Ba2TaNb4O9 [P4/mmm, no. 123] by r2SCAN => σ_abs/V for a small spherical nanoparticle in water at λ = 400–700 nm 19 μm²/μm³, σ_abs/V for a small spherical nanoparticle in water at λ = 700–1350 nm 8.3 μm²/μm³